cubic HfZn6O8 (Fm-3m) | r²SCAN | volume of the conventional unit cell 641.2 Å³ | number of atoms in the cell 60
tetragonal RhRuYAs2 (I-4m2) | vdW-DF2 | volume of the conventional unit cell 197.4 Å³ | number of atoms in the cell 10 | volume per atom 19.74 Å³
K3SrF5 (P-6m2) | r²SCAN | volume of the conventional unit cell (9 atoms) 179.2 Å³
tetragonal Ga2GeTe (P-4m2) | r2SCAN+rVV10 | volume of the conventional unit cell (Z = 1) 104.4 Å³
orthorhombic Al6W4Ta (Amm2) | EAM (force field) | volume of the conventional unit cell 386.1 Å³ | number of formula units Z 2
tetragonal MnNb2Ta2 (I4/mmm) | r²SCAN | volume of the conventional unit cell 164.3 Å³ | number of atoms in the cell 10
monoclinic Nb2Ta2CN3 (C2/m) | PBEsol | volume of the conventional unit cell (16 atoms) 168.8 Å³
monoclinic ordered Mg0.5Hg0.25Zn0.25Te0.75Se0.25 (Pm) | PBEsol | volume of the conventional unit cell 244.0 Å³ | number of atoms in the cell 8
orthorhombic MgCd4Se2Te3 (Imm2) | PBEsol | volume of the conventional unit cell 629.4 Å³ | number of formula units Z 2 | volume per atom 31.47 Å³
orthorhombic InAgAu2Y3Mg2 (Amm2) | PET-OMat-S (machine-learned potential) (remark: doubtful: it relaxed to a cell whose proportions differ from the given one's by over 8%) | volume of the conventional unit cell 417.2 Å³ | number of atoms in the cell 18
tetragonal Rh2YCa (P4/mmm) | r2SCAN+D3(BJ)-ATM | volume of the conventional unit cell (Z = 1) 78.39 Å³
hexagonal ScSb (P63/mmc) | PET-OMAD-S (machine-learned potential) | volume of the conventional unit cell (Z = 2) 120.9 Å³
PtPdSe4 (P21/c) | PBEsol | volume of the conventional unit cell 261.3 Å³ | number of atoms in the cell 12
Cu3Al (Imm2) | SOGGA | volume of the conventional unit cell 95.82 Å³ | number of atoms in the cell 8
orthorhombic POCl3 (Pnma) | r2SCAN+D4 | volume of the conventional unit cell (20 atoms) 483.4 Å³
VO (R-3m) | HSE06 | volume of the conventional unit cell (hexagonal axes, 18 atoms) 189.5 Å³